DFT results

Ba4Sn3O10 in I4/mmm, Ba 3d5/2 core level by HSE06 hybrid DFT -> core-electron binding energy (CEBE) measured from the VB top 772.98 eV
SrIn2O4 in Pnma, Sr 3d core level, reference: strontium, in space group 225 by r2SCAN meta-GGA -> core-electron binding energy (CEBE) measured from the VB top 130.91 eV, core-electron binding energy shift (ΔCEBE) -3.29 eV, initial-state core-level shift -4.88 eV, final-state contribution to the core-level shift 1.58 eV
tetragonal NaCaVF6 in P4_2nm, #102, Na 1s core electrons by HSE06 hybrid DFT -> core-electron binding energy (CEBE) measured from the VB top 1068.34 eV
fergusonite LaNbO4 in C2/c, #15, O 1s core electrons, reference: IrO2, in space group 136 by r2SCAN meta-GGA -> core-electron binding energy (CEBE) measured from the VB top 527.66 eV, core-electron binding energy shift (ΔCEBE) -2.34 eV, initial-state core-level shift -3.66 eV, final-state contribution to the core-level shift 1.33 eV
MgO in Fm-3m, Mg 2p3/2 core level by HSE06 hybrid DFT -> core-electron binding energy (CEBE) measured from the VB top 46.82 eV
delafossite AgAlO2 in R-3m, #166, Ag 3d core electrons, reference: silver, in space group 225 by r2SCAN meta-GGA -> core-electron binding energy (CEBE) measured from the VB top 367.59 eV, core-electron binding energy shift (ΔCEBE) -0.71 eV, initial-state core-level shift -1.42 eV, final-state contribution to the core-level shift 0.71 eV
trigonal ordered Ge0.125Si0.875O2 in P3_121, #152, O 1s core electrons, reference: IrO2, in space group 136 by r2SCAN meta-GGA -> core-electron binding energy (CEBE) measured from the VB top 529.38 eV, core-electron binding energy shift (ΔCEBE) -0.62 eV, initial-state core-level shift -3.90 eV, final-state contribution to the core-level shift 3.28 eV
triclinic AlVO4 in P-1, #2, O 1s core electrons, reference: IrO2, in space group 136 by r2SCAN meta-GGA -> core-electron binding energy (CEBE) measured from the VB top 528.33 eV, core-electron binding energy shift (ΔCEBE) -1.67 eV, initial-state core-level shift -3.36 eV, final-state contribution to the core-level shift 1.69 eV